Within PBEsol, the (10-10) surface of BaCu2In [P63/mmc] (3.9 Å film) is found to have a surface energy per unit area of 1.00 J m-2.
Within r2SCAN, CoTiZn₂ [Pmmn] is found to have a mean atomic volume of 13.3 Å³ per atom.